| crystal | space group | method | mean interband ε2 from 800 to 2500 nm |
|---|---|---|---|
| Mn2FeB2 | Cmmm | DFT-r2SCAN | 43 |
| AgAu5Zn2 | Pbam | DFT-r2SCAN | 27 |
| Sn6PSe3S2 | C2/m | r²SCAN+rVV10 | 11 |
| Hf2TiPd | P4/mmm | DFT-r2SCAN | 42 |
| Y2Ni3Si | P63/mmc | DFT-r2SCAN | 37 |